Computed values

GdIr4B4 (P42/n)
functional: DFT (r2SCAN)
average net Bader charge per Gd atom: 1.77 e
average net Bader charge per Ir atom: -0.60 e
average net Bader charge per B atom: 0.16 e

Zn3Al4Cr2O12 (C2/m)
functional: r²SCAN+U
average net Bader charge per Zn atom: 1.34 e
average net Bader charge per Al atom: 2.58 e
average net Bader charge per Cr atom: 1.85 e
average net Bader charge per O atom: -1.50 e

orthorhombic Rh₆Zn₅Ga (Cmmm, No. 65)
functional: DFT (r2SCAN)
interband ε2 at 0.5 eV: 25
interband ε2 at 0.75 eV: 14
interband ε2 at 1 eV: 12
interband ε2 at 1.25 eV: 10
interband ε2 at 1.5 eV: 9.1
interband ε2 at 2 eV: 12

CaRhSi (P21/c)
functional: DFT (r2SCAN)
CIELAB lightness: 74
redness (a*): 5
CIELAB b*: -2
C* value in CIELAB color space: 5